compound, symmetry, system, theory, remark, result
intermetallic Ni2PtCu, "I4/mmm, no. 139", -, r2SCAN + spin-orbit coupling, -, mL(Ni) with spins along the c direction 0.037 μ_B; Pt orbital moment for magnetization along the a axis 0.119 μ_B
a-O71.43Nb28.57, -, "Ni_i defect, average over sites", HSE, this method missed its lab check; a learned potential made the glass; often inside a band, "E_vert(+2→+3) referenced to the valence band maximum -0.24 eV; vertical charge transition level below the CBM, charge +2 to +3 4.55 eV"
K2VO2(PO4), P21/c, -, r²SCAN, -, average electron effective mass 44.00 m_0
ordered Rb0.5Li0.5LaSe2, "Cmcm, no. 63", temp. 300 K, r2SCAN+rVV10, -, lattice thermal conductivity 1.8 W m⁻¹ K⁻¹; isotopically pure lattice thermal conductivity 1.8 W m⁻¹ K⁻¹; lattice contribution to the thermal conductivity with 100 nm grains 1.4 W m⁻¹ K⁻¹; lattice contribution to the thermal diffusivity 1.4 mm²/s; volumetric specific heat at constant volume 1.31 MJ/(m³ K); mode-heat-capacity-weighted average anharmonic linewidth as a percentage of frequency 1.9
CdUO4, Cmmm, -, r2SCANh, -, theoretical Eg (direct) 3.34 eV; density ρ 8.12 g/cm3
yttrium nickel silicide Y3Ni4Si4, "Immm, no. 71", -, r²SCAN, -, 44 component of the elastic stiffness tensor in Voigt notation 56.9 GPa; 55 component of the elastic stiffness tensor in Voigt notation 68.3 GPa; 66 component of the elastic stiffness tensor in Voigt notation 59.4 GPa
cesium samarium manganese selenide CsSmMnSe3, "Cmcm, no. 63", -, r2SCAN+rVV10, -, number of electrons in occupied 5p states per Cs atom 6.0; band center ε_5p − E_VBM of occupied Cs states -7.95 eV; number of electrons in occupied 5d states per Sm atom 1.9; number of electrons in occupied 3d states per Mn atom 5.4; band center ε_3d − E_VBM of occupied Mn states -2.49 eV; number of electrons in occupied 4p states per Se atom 4.9
BaMgAl3, F222, -, r²SCAN, -, length of lattice vector a 6.542 Å; lattice parameter b 6.540 Å; c 11.79 Å; density ρ 3.195 g/cm3; average nearest-neighbour interatomic distance 2.910 Å; mean separation ⟨d⟩ between aluminum and its 4 closest neighbors 2.793 Å
ZrSi2(010)/HfC(100) interface, -, -, r2SCAN+rVV10, -, interface separation energy 2.36 J m⁻²; minimum distance across the interface d_min 1.89 Å; ΔΦ (film relative to the substrate) 0.328 eV
BaSrPd2Zn2, P-3m1, -, r²SCAN, -, formation enthalpy -0.56 eV/atom
lanthanum manganese selenide La3MnSe6, "Cmc2_1, no. 36", -, r2SCAN+rVV10, -, mean atomic volume 29.1 Å³/atom
intermetallic Ir2Cu2Pd, "C2/m, no. 12", -, OFR2, -, density of states within about 0.4 eV of the Fermi energy 0.787 states/eV per atom; mixing enthalpy with respect to R-3m Ir2Pd3 and R-3m Ir2Cu3 -39.31 meV per atom
Ba3Hf2S7, I4/mmm, "(100) surface, ending in Ba3Hf2S7 over Ba3Hf2S7", r2SCAN+rVV10, -, outward displacement of the outermost Ba atoms relative to the slab centre -0.42 Å; outward displacement of the outermost Hf atoms relative to the slab centre -0.11 Å
Br8 H2 K1 Np1, "P-1, no. 2", -, r2SCAN+rVV10 shifted to the HSE06 gap, -, zero-frequency electronic refractive index 1.92; high-frequency dielectric constant 3.70; optical constant n at 589 nm 2.11; Δn(λ → ∞) 0.082; optical birefringence at 589 nm 0.112; direct absorption onset at α = 1 μm⁻¹ 2.30 eV
tetragonal rutile tin dioxide, -, nearest-neighbor V_Sn–H_i pair, PBE0, v_Sn–H_i can rearrange into a lower defect, (-2/-3) level relative to the valence band maximum 2.53 eV
SrCo4P3, P4/mmm, -, rSCAN, -, theoretical bandgap energy 0.00 eV
intermetallic CaYRh2Ga, "Imm2, no. 44", "(101) slab, Ca termination above 2 Rh", r²SCAN, -, work function φ 2.41 eV
thallium ruthenium bromide Tl3RuBr7, "P1, no. 1", -, r2SCAN+rVV10, -, mean atomic volume 29.9 Å³/atom
aluminum selenide (Al2Se3), "Cc, no. 9", -, r²SCAN, signs depend on the cell's orientation, r11 Pockels coefficient 0.30 pm/V; r31 Pockels coefficient -0.23 pm/V; r62 Pockels coefficient -0.04 pm/V; r21 Pockels coefficient 0.04 pm/V
N4 P2 Sn1, "Cmm2, no. 35", -, r²SCAN, -, first-order pressure coefficient of the electronic gap -19.2 meV/GPa; theoretical band-gap deformation potential dE_g/d ln V 1.52 eV; B 79.5 GPa
YNi2Al2, I4/mmm, -, r²SCAN, -, shortest Ni–Ni bond length 2.33 Å; nearest-neighbour bond length d(Ni–Al) 2.42 Å; nearest-neighbour bond length d(Y–Ni) 3.05 Å
Cs1 P2 Pu1 S7, "P2_1/c, no. 14", -, r2SCAN+rVV10, -, number of electrons in occupied 5p states per Cs atom 6.0; band center ε_5p − E_VBM of occupied Cs states -8.29 eV; number of electrons in occupied 6d states per Pu atom 2.0; number of electrons in occupied 5f states per Pu atom 5.3; band center ε_5f − E_VBM of occupied Pu states -0.65 eV; number of electrons in occupied 3p states per P atom 2.8
strontium lanthanum indium oxide SrLaInO4, "Pca2_1, no. 29", Li_Sr defect, r2SCAN with HSE06 band edges, -, emission FWHM at room temperature for electron capture in charge state 0 0.63 eV
V4ZnGaC2, P-6m2, -, r²SCAN, -, nearest-neighbour bond length d(V–C) 1.99 Å; nearest-neighbour bond length d(V–Ga) 2.69 Å; nearest-neighbour bond length d(V–Zn) 2.73 Å